First-principles data

CoO₄Ta in P2/c, no. 13 was studied in HSE, where its theoretical smallest valence-to-conduction band separation at the same k-point equals 3.32 eV and its bandgap calculated with spin–orbit coupling (SOC) equals 3.21 eV.
Within r2SCAN+rVV10, C<sub>7</sub>H<sub>7</sub>BF<sub>3</sub>KO in Pca2<sub>1</sub>, no. 29 is found to have a theoretical smallest valence-to-conduction band separation at the same k-point of 4.16 eV.
CsKZnSn in P2<sub>1</sub>/m, no. 11 was studied in HSE, where its theoretical smallest valence-to-conduction band separation at the same k-point equals 0.51 eV, its bandgap calculated with spin–orbit coupling (SOC) equals 0.42 eV and its theoretical direct band gap with SOC equals 0.52 eV.
Within HSE, HoPS in Pnma, no. 62 (remark: 4f levels left out) is found to have a theoretical smallest valence-to-conduction band separation at the same k-point of 0.79 eV.
Within HSE, Li<sub>4</sub>PaS<sub>4</sub> in C2/m, no. 12 is found to have a theoretical smallest valence-to-conduction band separation at the same k-point of 2.49 eV.
Tb<sub>5</sub>Dy<sub>3</sub>N<sub>8</sub> in R-3m, no. 166 was studied in HSE (remark: 4f levels left out), where its theoretical smallest valence-to-conduction band separation at the same k-point equals 0.81 eV.
C<sub>11</sub>H<sub>8</sub>N<sub>2</sub> in Cc, no. 9 was studied in r2SCAN+rVV10, where its theoretical smallest valence-to-conduction band separation at the same k-point equals 2.99 eV.
Within HSE, Cs<sub>3</sub>As<sub>2</sub>Br<sub>9</sub> in P-3m1, no. 164 is found to have a theoretical smallest valence-to-conduction band separation at the same k-point of 2.55 eV.
Within HSE, YBrCl<sub>2</sub> in C2/m, no. 12 is found to have a theoretical smallest valence-to-conduction band separation at the same k-point of 5.53 eV and a bandgap calculated with spin–orbit coupling (SOC) of 5.25 eV.
Within HSE, Ca2Ta2O7 in Fd-3m is found to have a theoretical smallest valence-to-conduction band separation at the same k-point of 3.85 eV, a ρ of 6.48 g cm⁻³ and an energy above the lowest-energy combination of other phases of 14 meV per atom.
Within r2SCAN+U+rVV10, Ge<sub>2</sub>MoO<sub>6</sub> in C2/c, no. 15 is found to have a theoretical smallest valence-to-conduction band separation at the same k-point of 1.46 eV.
Within r2SCAN+rVV10, Rb<sub>2</sub>CeS<sub>2</sub>Cl<sub>2</sub> in I4/mmm, no. 139 is found to have a theoretical smallest valence-to-conduction band separation at the same k-point of 0.71 eV.
YCu<sub>2</sub>O<sub>4</sub> in C2/c, no. 15 was studied in HSE, where its theoretical smallest valence-to-conduction band separation at the same k-point equals 1.88 eV.
Within HSE, Li3Mg2PuO6 in C2/m is found to have a theoretical smallest valence-to-conduction band separation at the same k-point of 3.17 eV.
Within HSE, BiAuO<sub>2</sub> in R-3m, no. 166 is found to have a theoretical smallest valence-to-conduction band separation at the same k-point of 2.92 eV, a bandgap calculated with spin–orbit coupling (SOC) of 1.09 eV and a theoretical direct band gap with SOC of 2.36 eV.
Within HSE, K<sub>2</sub>InAlSe<sub>4</sub> in I-4, no. 82 is found to have a theoretical smallest valence-to-conduction band separation at the same k-point of 2.86 eV and a bandgap calculated with spin–orbit coupling (SOC) of 2.83 eV.